DFT results

When Cs2NiAs2 [#14] is calculated with r2SCAN meta-GGA, the unit cell volume (10 atoms) is 401.4 Å³.
We ran r²SCAN+rVV10 on CsRbFe2Se4 [#5] and found that its volume of the unit cell is 487.7 Å³ and its number of formula units Z is 2.
We ran PET-MAD-S 1.6+D3(BJ) (machine-learned potential) on zinc-blende AlAs [#216] and found that its volume of the unit cell is 180.7 Å³ and its number of formula units Z is 4.
We ran r²SCAN+D3(BJ) on AcSbOSe2 [#129] and found that its volume of the conventional unit cell (Z = 2) is 250.1 Å³.
When Al4Si2C5 [#14] is calculated with r2SCAN meta-GGA, the volume of the unit cell (44 atoms) is 484.0 Å³ and the volume per atom is 11.00 Å³.
We ran rVV10 on gamma-PdCl2 and found that its cell volume (Z = 2) is 135.1 Å³ and its volume per atom is 22.52 Å³.
We ran r²SCAN+rVV10 on MnSnTe4 [#10] and found that its volume of the unit cell is 177.1 Å³, its number of formula units Z is 1 and its volume per atom is 29.52 Å³.
When Zr3Rh2PdAl3 [P-62m] is calculated with r2SCAN meta-GGA, the unit cell volume (Z = 1) is 155.9 Å³.
We ran r²SCAN+rVV10 on MgAlBO4 [Pnma] and found that its volume of the unit cell is 240.5 Å³ and its number of atoms in the cell is 28.
When MoRu3 [#194] is calculated with DFT (PBEsol), the cell volume V (8 atoms) is 110.2 Å³.
When ZrIn3 [#139] is calculated with r2SCAN meta-GGA, the cell volume (Z = 2) is 179.0 Å³.
When ScSr2VO6 [#123] is calculated with DFT (PBE), the volume of the conventional unit cell is 126.4 Å³, the number of atoms in the cell is 10 and the volume per atom is 12.64 Å³.
We ran r2SCAN meta-GGA on NaCuO2 [C2/m] and found that its cell volume (Z = 2) is 91.04 Å³.
When AlCr12Rh7O48 [#1] is calculated with r²SCAN+U, the conventional cell volume is 937.0 Å³ and the number of formula units Z is 1.
When Ti2TaBi [#123] is calculated with r2SCAN meta-GGA, the conventional cell volume (4 atoms) is 75.20 Å³.
When Fe4F11 [#1] is calculated with r²SCAN+U, the unit cell volume is 218.8 Å³, the number of formula units Z is 1 and the volume per atom is 14.59 Å³.
We ran DFT-LDA on clausthalite (PbSe) and found that its unit cell volume (8 atoms) is 221.4 Å³ and its volume per atom is 27.67 Å³.
We ran r2SCAN meta-GGA on Nd3BeAlS7 [#173] and found that its unit cell volume is 518.4 Å³ and its number of formula units Z is 2.
We ran DFT (PBEsol) on ScGaO3 [C2/c] and found that its volume of the conventional unit cell (Z = 8) is 467.5 Å³ and its volume per atom is 11.69 Å³.
We ran MACE-MPA-0 (machine-learned potential) on RbLiTaNbO6 [#160] and found that its conventional cell volume (hexagonal axes, 30 atoms) is 404.6 Å³.
We ran DFT (PBE) on CsCrAsPTe7 [#1] and found that its conventional cell volume is 451.7 Å³ and its number of atoms in the cell is 11.
We ran MACE-MPA-0 (machine-learned potential) on Ge3Si3N8 [#6] and found that its unit cell volume is 162.1 Å³ and its number of formula units Z is 1.
We ran r²SCAN+U on CaMn2F6 [#136] and found that its conventional cell volume (Z = 2) is 252.7 Å³ and its volume per atom is 14.04 Å³.
When W2VB4 [Immm] is calculated with HSE06 hybrid DFT, the unit cell volume (14 atoms) is 128.6 Å³.
When Rh2PtSn2 [Cmc21] is calculated with r2SCAN meta-GGA, the conventional cell volume is 340.6 Å³, the number of atoms in the cell is 20 and the volume per atom is 17.03 Å³.
We ran r²SCAN+rVV10 on K2Ga3 [I4/mmm] and found that its volume of the conventional unit cell is 535.2 Å³ and its number of formula units Z is 4.
When Y3CuZn2 [#123] is calculated with HSEsol, the volume of the unit cell is 130.4 Å³ and the number of atoms in the cell is 6.
We ran MACE-MPA-0 (machine-learned potential) on Hf2TiCrN4 [#10] and found that its unit cell volume is 83.34 Å³, its number of atoms in the cell is 8 and its volume per atom is 10.42 Å³.
We ran r²SCAN+U+rVV10 on Cr18Si5O33(CH3)5(BO3) [P3] and found that its unit-cell volume is 842.4 Å³ and its number of formula units Z is 1.
When SrNa2SiTe4 [I-42m] is calculated with PET-OMat-S (machine-learned potential), the volume of the unit cell is 558.8 Å³, the number of atoms in the cell is 16 and the volume per atom is 34.93 Å³.
When Mg3CdZn2Te6 [#8] is calculated with r2SCAN meta-GGA, the unit-cell volume is 773.2 Å³ and the number of atoms in the cell is 24.
When BaSrI3 [#36] is calculated with r²SCAN+rVV10, the volume of the unit cell is 1698 Å³ and the number of formula units Z is 8.